Calculated properties

At the r2SCAN level, Pd15S2 (R-3) shows a unit cell volume (hexagonal axes, 51 atoms) of 772.1 Å³.
At the r2SCAN level, cubic Ba₂FeOsO₆ (Fm3̄m) shows a unit cell volume (Z = 4) of 520.0 Å³.
According to r2SCAN, monoclinic Ba₂Cr₃CoAs₄ (C2/m) has a unit cell volume of 960.8 Å³ and a number of atoms in the cell of 40.
At the PBE level, rock-salt zirconium monocarbide (Fm3̄m) shows a unit cell volume (8 atoms) of 103.8 Å³ and a volume per atom of 12.98 Å³.
At the r2SCAN+U level, Co(SO4)2 (P1) shows a unit cell volume (33 atoms) of 428.7 Å³.
At the vdW-DF-cx level, tetragonal sodium bisulfide (P4/nmm) shows a unit cell volume of 120.0 Å³ and a number of atoms in the cell of 6.
According to PET-MAD-S 1.6 (machine-learned potential), La2TiZnAs2O2 (P-4m2) has a unit cell volume (8 atoms) of 152.8 Å³.
At the r2SCAN level, K2CeSi6O15 (C2/c) shows a unit cell volume of 1352 Å³, a number of formula units Z of 4 and a volume per atom of 14.08 Å³.
According to r2SCAN+rVV10, tetragonal K₂CaFeO₄ (I4̄) has a unit cell volume of 256.5 Å³ and a number of atoms in the cell of 16.
According to PET-OMat-S (machine-learned potential), δ-Ni₅Ga₃ has a unit cell volume (16 atoms) of 190.1 Å³.
At the r2SCAN level, L12 Pt₃Pb (Pm3̄m) shows a unit cell volume (4 atoms) of 68.59 Å³.
At the PBE level, ZnRh2O4 (Fd-3m) shows a unit cell volume (Z = 8) of 638.4 Å³ and a volume per atom of 11.40 Å³.